When Y3Os2Au (space group #123) is calculated with HSEsol, the conventional cell volume (6 atoms) is 120.9 Å³.